{"compound": "F-43m GaN(110) on Fm-3m BaF2(110), fit 2", "method": "r²SCAN+rVV10", "ideal work of separation [J m⁻²]": 0.711, "smallest cross-interface atomic separation [Å]": 1.91, "interface dipole potential [eV]": 2.08}
{"compound": "silver(111) on top of Zr-ended strontium zirconate (010)", "method": "r²SCAN+rVV10", "remark": "this method failed a lab check: a work of adhesion's change between two substrates", "ideal work of separation [J m⁻²]": 0.88, "metal–substrate work of adhesion Wa (not exceeding 2σ_metal) [J m⁻²]": 0.88, "Young–Dupré contact angle [degrees]": 107}
{"compound": "I-42d CuAlTe2(110) on Cmc21 Mg2PN3(100)", "method": "r²SCAN+rVV10", "ideal work of separation [J m⁻²]": 0.69, "smallest cross-interface atomic separation [Å]": 1.88, "interface dipole potential [eV]": 1.77}
{"compound": "film of orthorhombic potassium triselenide (110) on hexagonal lithium phosphide (101̄0)", "method": "r²SCAN+rVV10", "ideal work of separation [J m⁻²]": 0.672, "smallest cross-interface atomic separation [Å]": 2.35, "interface dipole potential [eV]": 1.29}
{"compound": "film of tetragonal silver aluminum selenide (101) on cubic aluminum phosphide (100)", "method": "r²SCAN+rVV10", "ideal work of separation [J m⁻²]": 0.97, "smallest cross-interface atomic separation [Å]": 2.29, "interface dipole potential [eV]": -0.15}
{"compound": "film of orthorhombic Ti₆Ge₅(010) on tetragonal molybdenum disilicide (101)", "method": "r²SCAN+rVV10", "ideal work of separation [J m⁻²]": 3.22, "smallest cross-interface atomic separation [Å]": 2.28, "contact potential difference [eV]": -1.11}
{"compound": "film of monoclinic molybdenum dioxide (100) on hexagonal calcium monophosphide (101̄0), lattice match 2", "method": "r²SCAN+rVV10", "remark": "this method failed a lab check: work of separation", "ideal work of separation [J m⁻²]": 1.80}
{"compound": "gold(001) on top of calcium titanate (001)", "method": "r²SCAN+rVV10", "remark": "this method failed a lab check: a work of adhesion's change between two substrates", "ideal work of separation [J m⁻²]": 0.79, "metal–substrate work of adhesion Wa (not exceeding 2σ_metal) [J m⁻²]": 0.79, "Young–Dupré contact angle [degrees]": 116}
{"compound": "film of tetragonal zirconium monosulfide (001) on cubic Cu₃Au(100)", "method": "r²SCAN+rVV10", "ideal work of separation [J m⁻²]": 1.68, "smallest cross-interface atomic separation [Å]": 2.59, "contact potential difference [eV]": -1.22}
{"compound": "I4/mmm ZrH2(101) on I-42m Cu2CdSiTe4(103)", "method": "r²SCAN+rVV10", "remark": "this method failed a lab check: work of separation", "ideal work of separation [J m⁻²]": 1.05}
{"compound": "film of hexagonal Nb₅N₆(101̄0) on hexagonal molybdenum phosphide (101̄0)", "method": "r²SCAN+rVV10", "ideal work of separation [J m⁻²]": 3.30, "smallest cross-interface atomic separation [Å]": 2.48, "contact potential difference [eV]": -1.82}
{"compound": "film of orthorhombic copper germanium telluride (010) on rhombohedral aluminum carbide (0001)", "method": "r²SCAN+rVV10", "remark": "this method failed a lab check: work of separation", "ideal work of separation [J m⁻²]": 0.52}